First-principles data

crystal & space group & functional & result \\
\hline
Ba$_{2}$GeTe$_{2}$Se$_{2}$ & P2$_{1}$/m & r2SCAN+rVV10 & cell volume V (14 atoms) 472.6 Å³ \\
lithium nickel vanadate & P4$_{1}$22 & r2SCAN+rVV10 & cell volume V (Z = 4) 269.9 Å³ \\
rutile osmium dioxide & - & r2SCAN meta-GGA & cell volume V (6 atoms) 63.72 Å³; volume per atom 10.62 Å³ \\
MnSrTeO$_{6}$ & P312 & r2SCAN+rVV10 & cell volume V 119.6 Å³; number of atoms in the cell 9 \\
Ni$_{2}$LiH$_{2}$ & P$\bar{3}$m1 & GGA-PBEsol & cell volume V (5 atoms) 36.55 Å³ \\
CoYGe & Pnma & GGA-PBEsol & cell volume V 201.8 Å³; number of atoms in the cell 12 \\
Au$_{5}$Co & P4/mmm & EAM (force field) & cell volume V (Z = 1) 95.89 Å³ \\
CsF$_{2}$ & I4/mmm & DFT-LDA & cell volume V (6 atoms) 114.1 Å³ \\
Sn$_{4}$AuK$_{3}$ & Pmmn & r2SCAN meta-GGA & cell volume V 594.2 Å³; number of formula units Z 2 \\
MoTi$_{2}$B$_{2}$ & P4/mbm & r2SCAN+SOC & cell volume V 114.6 Å³; number of formula units Z 2 \\
Al$_{6}$Ag$_{5}$Y$_{3}$ & Immm & r2SCAN meta-GGA & cell volume V 544.6 Å³; number of formula units Z 2 \\
AlTiNS2 & Pmmn & r2SCAN+rVV10 & cell volume V (Z = 2) 178.1 Å³; volume per atom 17.81 Å³ \\
Cd$_{5}$Se$_{2}$Te$_{3}$ & R3m & MACE-MPA-0+D3(BJ) (machine-learned potential) & cell volume V (hexagonal axes, 30 atoms) 978.4 Å³ \\
WSr$_{3}$N$_{3}$ & P6$_{3}$/m & r2SCAN meta-GGA & cell volume V (Z = 2) 291.6 Å³ \\
HfZrNbSb & I4/mmm & GGA-PBEsol & cell volume V 323.9 Å³; number of formula units Z 4; volume per atom 20.24 Å³ \\
Os$_{2}$Ca$_{2}$SiGeC & Cm & HSE06 hybrid DFT & cell volume V 247.6 Å³; number of atoms in the cell 14 \\